DFT results

Formula; Space group; Method; Result
BeCd3S2Se2; R3m, rhombohedral; PBEsol; "conventional cell volume (hexagonal axes) 563.9 Å³; number of atoms in the cell 24"
Zr2Fe3Si; R-3m; r2SCAN; cell volume (hexagonal axes, Z = 3) 262.6 Å³
orthorhombic barium iodide; -; LDA; "cell volume V (12 atoms) 466.9 Å³; volume per atom 38.91 Å³"
La4SbAs3; Pm-3m; PBE; "volume of the unit cell 249.2 Å³; number of formula units Z 1"
AsPS3; P2_1/c, monoclinic; HSE06+D3; "volume of the unit cell 429.4 Å³; number of formula units Z 4; volume per atom 21.47 Å³"
Co3Ag3Cu3InPd2; P3m1, trigonal; PBEsol; volume of the unit cell (Z = 1) 182.3 Å³
Sr2PtAl intermetallic; R3m, rhombohedral; mBEEF; "cell volume (hexagonal axes) 407.6 Å³; number of atoms in the cell 12"
Li2PbTeO6; Pnn2, orthorhombic; r2SCAN; "unit cell volume (20 atoms) 231.2 Å³; volume per atom 11.56 Å³"
KSn intermetallic; I4_1/acd, tetragonal; r2SCAN; "unit-cell volume 2454 Å³; number of atoms in the cell 64; volume per atom 38.34 Å³"
calcium lanthanum telluride (CaLa2Te4); Cmcm, orthorhombic; r2SCAN+rVV10; "volume of the unit cell 1032 Å³; number of atoms in the cell 28"
HgCl (mercurous chloride); I4/mmm, tetragonal; r2SCAN+rVV10; "unit cell volume 214.3 Å³; number of atoms in the cell 8"
iron gallium nitride (Fe7GaN2); P4/mmm, tetragonal; PBEsol; unit cell volume (Z = 1) 101.2 Å³
tetragonal lead titanate; P4mm, tetragonal; MACE-MPA-0 (machine-learned potential); "cell volume 72.17 Å³; number of atoms in the cell 5"
NbW4Mo5 intermetallic; P4/mmm, tetragonal; r2SCAN-L; "unit cell volume (10 atoms) 161.1 Å³; volume per atom 16.11 Å³"
titanium molybdenum nitride (TiMoN2); P-3m1, trigonal; r2SCAN; "conventional cell volume 39.34 Å³; number of formula units Z 1"
W6IrRh intermetallic; Pm-3, cubic; HSE06; cell volume V (Z = 1) 122.8 Å³